Computed values

Compound  Space group  Method  Result
ScAlO3  No. 194  r2SCAN+U  total magnetic moment 0.00 μB/formula unit
BaAg2V2O7  No. 139  DFT-r2SCAN  magnetic moment 0.00 μB per formula unit